Computed values

We ran PBEsol on B-tantalum(V) oxide and found that its cell volume (Z = 4) is 334.7 Å³.
When CaBePF in P4/nmm, #129 is calculated with r2SCAN, the cell volume (Z = 2) is 116.6 Å³ and the volume per atom is 14.57 Å³.
When cubic SrRuO3 in Pm-3m is calculated with r2SCAN, the cell volume (5 atoms) is 61.10 Å³.
When Zn4S2SeTe in Pm, #6 is calculated with PBEsol, the cell volume is 176.0 Å³ and the number of formula units Z is 1.
We ran PET-OMAD-S (machine-learned potential) on GaB3Sb2As2 in Cm, #8 and found that its cell volume (Z = 2) is 283.0 Å³.
We ran r2SCAN on InF in P4/nmm and found that its cell volume (Z = 2) is 79.64 Å³.
We ran PBEsol on Sb3AlGa2P2As4 in Cm, #8 and found that its cell volume is 564.3 Å³ and its number of atoms in the cell is 24.
We ran B1WC on Hg3MgS2Se2 in Cmm2, #35 and found that its cell volume is 417.8 Å³, its number of formula units Z is 2 and its volume per atom is 26.11 Å³.
We ran PBEsol on Ga3AlNBi3 in Pmm2, #25 and found that its cell volume is 198.2 Å³ and its number of atoms in the cell is 8.
We ran r²SCAN+U on Na2MgMoO4 in Pmn21 and found that its cell volume (16 atoms) is 205.3 Å³.
When Cu2CdGeTe3Se in Cm, #8 is calculated with r2SCAN, the cell volume (16 atoms) is 435.2 Å³.
We ran PET-OMat-S (machine-learned potential) on V3CuN in Pm-3m, #221 and found that its cell volume (Z = 1) is 59.22 Å³.
We ran SevenNet-0 (machine-learned potential) on PtAu2AgIn2 in R3m, #160 and found that its cell volume (hexagonal axes) is 398.7 Å³ and its number of formula units Z is 3.
When titanium monoaluminide in R-3m, #166 is calculated with PBE, the cell volume (hexagonal axes) is 100.8 Å³ and the number of atoms in the cell is 6.
When Na4BaBi2 in R-3m, #166 is calculated with PBEsol+D3(BJ), the cell volume (hexagonal axes, Z = 3) is 634.9 Å³.
We ran r2SCAN on CuAuSe3S in P2_1/m, #11 and found that its cell volume (Z = 2) is 260.6 Å³.
We ran r²SCAN+rVV10 on B3ON2F in P21 and found that its cell volume (Z = 4) is 285.3 Å³.
When scheelite-type rubidium pertechnetate is calculated with PBEsol, the cell volume (Z = 4) is 443.7 Å³.
We ran r2SCAN on lanthanum(III) molybdate in C2/c, #15 and found that its cell volume (68 atoms) is 1034 Å³.
When PdCo2S4 in Fd-3m, #227 is calculated with PET-OMat-S (machine-learned potential), the cell volume is 877.8 Å³ and the number of formula units Z is 8.
When MgZn2HgS4 in I-4, #82 is calculated with r2SCAN, the cell volume is 348.1 Å³ and the number of formula units Z is 2.
We ran MACE-MPA-0+D3(BJ) (machine-learned potential) on In2PAs in P3m1, #156 and found that its cell volume is 108.8 Å³ and its number of formula units Z is 1.
When ScInN2 in Cm, #8 is calculated with PBE, the cell volume is 244.4 Å³, the number of atoms in the cell is 16 and the volume per atom is 15.28 Å³.
When lithium chromite in P2/c, #13 is calculated with HSE06, the cell volume is 69.57 Å³ and the number of formula units Z is 2.